* Mg3PdPt2 [Cmmm]: DFT-r2SCAN volume-normalized absorption cross section of a small nanosphere in water (400–700 nm) 20 μm²/μm³, volume-normalized absorption cross section of a small nanosphere in water (700–1350 nm) 4.2 μm²/μm³